DFT results

Within r²SCAN+rVV10, RaAgAmTe3 (space group Cmcm, orthorhombic) is found to have an enthalpy of formation of -1.33 eV atom⁻¹.
ordered ZnGa0.5Al0.5 (space group P4/mmm, tetragonal) was studied in DFT (r2SCAN), where its enthalpy of formation equals 0.07 eV atom⁻¹.
VTaP2 (space group Imm2) was studied in hybrid DFT (HSE06) (remark: doubtful: it includes the strain energy of another functional's geometry), where its enthalpy of formation equals -1.00 eV atom⁻¹.
Within DFT (r2SCAN), Cr2MnSi (space group Immm) is found to have an enthalpy of formation of -0.10 eV atom⁻¹.
Within DFT-PBEsol, Sn3Ge4S3Se4 (space group R3m, rhombohedral) is found to have an enthalpy of formation of -0.33 eV atom⁻¹.
PdGaBr6 (space group P-1) was studied in DFT (r2SCAN), where its enthalpy of formation equals -0.61 eV atom⁻¹.
Within DFT (r2SCAN), Li3CuO2 (space group P42/mcm, tetragonal) is found to have an enthalpy of formation of -1.61 eV atom⁻¹.
Pd13Te3 (space group Fd-3m) was studied in DFT (r2SCAN), where its enthalpy of formation equals -0.22 eV atom⁻¹.
Na4Li12In4GeTe12 (space group I23, cubic) was studied in hybrid DFT (HSE06), where its enthalpy of formation equals -0.85 eV atom⁻¹.
EuAgSeF (space group P4/nmm, tetragonal) was studied in DFT-PBEsol, where its enthalpy of formation equals -2.00 eV atom⁻¹.
BaMgSn2 (space group Pnma, orthorhombic) was studied in DFT (r2SCAN), where its enthalpy of formation equals -0.57 eV atom⁻¹.
chalcopyrite AgGaTe2 was studied in PET-MAD-S 1.6 (machine-learned potential), where its enthalpy of formation equals -0.35 eV atom⁻¹. Experimentally, it has a formation enthalpy of -140.2 kJ/mol.